Simulation summary

Ca₃In₂As₄ [C2/m] was studied in PET-OMat-S (machine-learned potential), where its Debye temperature ΘD from the average sound velocity equals 242.4 K. Within HISS, ordered K₁.₅Rb₁.₅H₂Cl [C2] is found to have a Debye temperature ΘD from the average sound velocity of 221.4 K. Ag₂Cu₂TiTe₄ [I4̄2m] was studied in DFT-PBEsol, where its Debye temperature ΘD from the average sound velocity equals 200.7 K. Within DFT (r2SCAN), ordered GaP₀.₂₅As₀.₇₅ [I4̄2m] is found to have a Debye temperature ΘD from the average sound velocity of 371.0 K. Within SevenNet-l3i5 (machine-learned potential), TiCo₂AsP [P3m1] (1 + 1 superlattice) is found to have a Debye temperature ΘD from the average sound velocity of 346.5 K. WCo₂B₄ [Immm] was studied in DFT-PBEsol, where its Debye temperature ΘD from the average sound velocity equals 725.9 K. Hf2VIrO8 [Cmm2] was studied in DFT (r2SCAN), where its Debye temperature ΘD from the average sound velocity equals 493.1 K. Within PET-OMAD-S+D3(BJ) (machine-learned potential), InGa₃Al₂P₆ [C222] is found to have a Debye temperature ΘD from the average sound velocity of 393.7 K.